## PbYPS [P4/mmm]
PET-OMAD-S (machine-learned potential) results
unit-cell volume (4 atoms): 94.52 Å³
volume per atom: 23.63 Å³

## AlIrRuTi [F4̄3m]
GGA-PBEsol results
unit cell volume: 220.0 Å³
number of atoms in the cell: 16

## In₅La₃S₁₂ [Ia3̄d]
r2SCAN+rVV10 results
unit cell volume (Z = 8): 3994 Å³

## Au₅As [P4/mmm]
r²SCAN results
conventional cell volume (Z = 1): 107.3 Å³

## Sn₂Sb₂Te₅ [P3̄m1]
rVV10 results
unit cell volume: 306.1 Å³
number of formula units Z: 1
volume per atom: 34.01 Å³

## Cu₃YAs₂ [P3̄m1]
r²SCAN results
volume of the unit cell (Z = 1): 97.27 Å³

## Bi₃RhCa₃ [P2₁/m]
r²SCAN results
volume of the unit cell: 424.6 Å³
number of formula units Z: 2
volume per atom: 30.33 Å³

## Sb₃Te₄ [P6₃/m]
GGA-PBEsol results
unit cell volume (Z = 2): 441.8 Å³

## BiIn₂P [P4̄m2]
HSE results
unit-cell volume (Z = 1): 126.0 Å³

## Mg2BiN [R-3m]
r2SCAN+rVV10 results
unit cell volume (hexagonal axes): 208.8 Å³
number of atoms in the cell: 12

## Sn₂Al₂Ba [I4/mmm]
GGA-PBEsol results
unit cell volume: 269.3 Å³
number of formula units Z: 2

## B20 ruthenium monosilicide
PET-MAD-S 1.6 (machine-learned potential) results
unit cell volume: 104.9 Å³
number of formula units Z: 4

## C3Cl3N3 [C2/c]
HSE06+D3 results
cell volume: 654.6 Å³
number of atoms in the cell: 36

## Sc₂YN₃ [Cmcm]
GGA-PBE results
unit cell volume (24 atoms): 354.4 Å³

## ZnCdSeTe [R3m]
optB88-vdW results
cell volume (hexagonal axes): 360.3 Å³
number of atoms in the cell: 12

## Sb (elemental antimony) [Im3̄m]
r²SCAN results
unit-cell volume (2 atoms): 53.70 Å³
volume per atom: 26.85 Å³

## Hg₃Te₂I₂ [I2₁3]
r2SCAN+rVV10 results
unit-cell volume: 997.1 Å³
number of atoms in the cell: 28
volume per atom: 35.61 Å³

## Pb₄GeSn₃ [Cmm2]
HSE results
volume of the conventional unit cell (16 atoms): 586.4 Å³

## Sn₃TiSi₄S₁₆ [I4̄m2]
PET-MAD-S 1.6+D3(BJ) (machine-learned potential) results
volume of the unit cell: 1107 Å³
number of atoms in the cell: 48

## cubic perovskite strontium tin oxide
DFT-LDA results
volume of the conventional unit cell: 66.08 Å³
number of formula units Z: 1

## PbZrBa₂O₆ [Fm3̄m]
GGA-PBE results
cell volume: 634.0 Å³
number of formula units Z: 4
volume per atom: 15.85 Å³

## Hg₄MgTe₅ [Cmc2₁]
r2SCAN+rVV10 results
volume of the conventional unit cell: 1379 Å³
number of formula units Z: 4

## Be₃Li₂K₂F₁₀ [P2₁2₁2]
r2SCAN+rVV10 results
unit cell volume (34 atoms): 506.6 Å³
volume per atom: 14.90 Å³

## Pb4STe3 [C2/m]
GGA-PBEsol results
conventional cell volume (16 atoms): 500.5 Å³
volume per atom: 31.28 Å³